r2SCAN meta-GGA gives ScCuSe2 (C2/m, #12) a unit cell volume of 332.1 Å³ and a number of atoms in the cell of 16.

r2SCAN meta-GGA gives Ca2HfTiAs4 (P2/m) a unit cell volume of 176.1 Å³ and a number of atoms in the cell of 8.

r²SCAN+rVV10 gives Tl2C6S (P-3m1, #164) a unit cell volume (9 atoms) of 159.0 Å³.

r2SCAN meta-GGA predicts that Cd2BiSbO6 (R-3, #148) has a unit cell volume (hexagonal axes, 30 atoms) of 413.5 Å³ and a volume per atom of 13.78 Å³.

DFT (PBEsol) predicts that Ir4Au5 (I4/mmm, #139) has a unit cell volume (18 atoms) of 286.4 Å³.

r2SCAN meta-GGA gives SrHf2CoP4 (P3m1, #156) a unit cell volume (Z = 2) of 309.3 Å³.

r2SCAN meta-GGA predicts that trivanadium heptaoxide (V3O7) (Pmma, #51) has a unit cell volume (20 atoms) of 246.2 Å³.

r2SCAN meta-GGA gives MgYAu2 (P63/mmc) a unit cell volume of 168.4 Å³ and a number of formula units Z of 2.

PET-OMAD-S (machine-learned potential) gives Ti5Nb (Pmm2, #25) a unit cell volume (6 atoms) of 100.1 Å³ and a volume per atom of 16.69 Å³.

PET-OMAD-S (machine-learned potential) gives GeSi3 (Pmma) a unit cell volume of 165.0 Å³ and a number of atoms in the cell of 8.

r2SCAN meta-GGA predicts that MgP (P-6m2, #187) has a unit cell volume (Z = 2) of 74.44 Å³ and a volume per atom of 18.61 Å³.

r2SCAN meta-GGA predicts that Fe2Co3 (R-3m) has a unit cell volume (hexagonal axes, 15 atoms) of 169.7 Å³.

rVV10 predicts that MoV2S6 (R-3, #148) has a unit cell volume (hexagonal axes, 27 atoms) of 481.6 Å³.

r²SCAN+U+rVV10 gives CuMg3Cr8F48 (P-1, #2) a unit cell volume of 700.8 Å³, a number of formula units Z of 1 and a volume per atom of 11.68 Å³.

DFT (PBEsol) gives MgSn2Cd2S5 (Imm2, #44) a unit cell volume of 417.9 Å³ and a number of formula units Z of 2.

PET-OMAD-S (machine-learned potential) gives Ti2Ta3WC3 (P3m1, #156) a unit cell volume (Z = 1) of 117.4 Å³.

r2SCAN meta-GGA gives Sc2ZrCo (Cmcm, #63) a unit cell volume (16 atoms) of 322.1 Å³.

DFT (PBEsol) gives tungsten monophosphide (WP) (P-6m2, #187) a unit cell volume of 28.56 Å³ and a number of formula units Z of 1.

r2SCAN meta-GGA predicts that CoAuSn2 (P-3m1, #164) has a unit cell volume of 77.17 Å³ and a number of atoms in the cell of 4.

r²SCAN+D3(BJ)+SOC gives C5H3Cl2HgI2N (C2/c, #15) a unit cell volume of 2178 Å³ and a number of atoms in the cell of 112.

r²SCAN+rVV10 predicts that RbCuBrCl2 (I4/mcm, #140) has a unit cell volume of 504.8 Å³ and a number of atoms in the cell of 20.

MS0 predicts that RbAuF4 (P4/mmm) has a unit cell volume (Z = 1) of 116.0 Å³.

r²SCAN+rVV10 predicts that K2HoErTe4 (P2/m, #10) has a unit cell volume of 274.9 Å³ and a number of atoms in the cell of 8.

DFT (PBEsol) predicts that NbP2 (C2/m) has a unit cell volume (Z = 4) of 187.4 Å³.